When Ag2HgGeTeS3 (010) (Cm, monoclinic) is calculated with the study of adsorption in HSE06 (starting from r2SCAN's structures), the adsorption energy of CO by HSE06 is -0.24 eV.